Zn$_{3}$Zr$_{3}$C (#227) was studied in r²SCAN, where its volumetric expansion from zero-point vibrations relative to the static lattice equals 0.45 % of volume, its V(300 K) equals 16.31 Å3/atom, its mass density at room temperature equals 7.01 g/cm3, its bulk modulus without zero-point or thermal effects equals 132 GPa, its K(T = 0 K) equals 130 GPa and its K(T = 300 K) equals 127 GPa.